{"formula": "AlNbO₈Sr₄", "sg": "No. 12", "xc": "r2SCAN", "unit cell volume [Å³]": 382.5, "number of atoms in the cell": 28}
{"formula": "InAl2P2N", "sg": "Imm2", "xc": "PBEsol", "volume of the conventional unit cell [Å³]": 218.2, "number of formula units Z": 2, "volume per atom [Å³]": 18.18}
{"formula": "ScTl3C3", "sg": "P63/mmc", "xc": "HSE06", "unit cell volume [Å³]": 232.9, "number of atoms in the cell": 14}
{"formula": "Au₄LaMn₂", "sg": "No. 139", "xc": "r2SCAN", "conventional cell volume (14 atoms) [Å³]": 271.9}